DFT results

When Li2S [P63/mmc] is calculated with r2SCAN, the E_f is -1.37 eV/atom. Experiment gives Li2S (cubic, Fm-3m) a formation enthalpy of -447 kJ/mol, or -1.54 eV/atom.

When Li3Cu [Pm-3m] is calculated with PET-OMAD-S (machine-learned potential), the E_f is 0.06 eV/atom.

When cubic palladium hydride (Pd4H3) [Pm-3m, no. 221] is calculated with r2SCAN, the E_f is -0.06 eV/atom.

We ran MACE-MPA-0 (machine-learned potential) on rhombohedral Ti2CN [R-3m, no. 166] and found that its E_f is -1.37 eV/atom.

When rhombohedral silver nickel fluoride (AgNiF3) [R-3c, no. 167] is calculated with r2SCAN, the E_f is -1.83 eV/atom.

We ran r2SCAN on triclinic sodium pyrosilicate [P1, no. 1] and found that its E_f is -2.33 eV/atom. As measured, Na6Si2O7 (phase not stated) has a formation enthalpy of -3632 kJ/mol (298 K).

When monoclinic Li11Si6As5Te22 [C2, no. 5] is calculated with r2SCAN+rVV10, the E_f is -0.45 eV/atom.

We ran r2SCAN on skutterudite rhodium triphosphide and found that its E_f is -0.67 eV/atom.

We ran optB88-vdW on tetragonal zirconium hafnium nitride (ZrHfN2) [P4/mmm, no. 123] and found that its E_f is -2.18 eV/atom.

When triclinic NaLiW2N2F8 [P1, no. 1] is calculated with r2SCAN, the E_f is -2.43 eV/atom.

When monoclinic LiBH3 [C2/m, no. 12] is calculated with PBEsol, the E_f is -0.35 eV/atom.

We ran PET-OMat-S (machine-learned potential) on Fe2P-type dinickel phosphide and found that its E_f is -0.51 eV/atom. In the lab, Ni2P (P-62m) shows a formation enthalpy of -44 kcal/mol (298 K).

When K2Li2ZrTe4 [C2/m] is calculated with r2SCAN, the E_f is -1.22 eV/atom.

When tetragonal calcium magnesium rhodium hydride (CaMgRhH5) [P4_2mc, no. 105] is calculated with r2SCAN, the E_f is -0.51 eV/atom.

When Rb2ZnF4 [Pbam] is calculated with r2SCAN+rVV10, the E_f is -2.80 eV/atom.

We ran r2SCAN on rhombohedral Y2SiBr [R-3m, no. 166] and found that its E_f is -1.20 eV/atom.

When RbS [P3121] is calculated with r2SCAN+rVV10, the E_f is -1.06 eV/atom.

We ran r2SCAN on monoclinic cesium chromium titanium chloride (Cs2CrTiCl6) [C2/m, no. 12] and found that its E_f is -1.95 eV/atom.

When trigonal Li13Sn2 intermetallic [P-3m1, no. 164] is calculated with PBE, the E_f is -0.23 eV/atom.

We ran r2SCAN+rVV10 on tetragonal CuAlGeTe4 [I-4, no. 82] and found that its E_f is -0.25 eV/atom.

We ran PBE on orthorhombic lutetium nickel zinc silicide (Lu2Ni3ZnSi4) [Ibam, no. 72] and found that its E_f is -0.68 eV/atom.

We ran r2SCAN+rVV10 on monoclinic sodium beryllium phosphate [Pc, no. 7] and found that its E_f is -2.65 eV/atom.

When tetragonal lithium iridium phosphide (Li5Ir2P) [P4/mmm, no. 123] (non-spin-polarized) is calculated with r2SCAN, the E_f is -0.28 eV/atom.

We ran r2SCAN+U on CrV2O6 [P42/mnm] and found that its E_f is -2.36 eV/atom.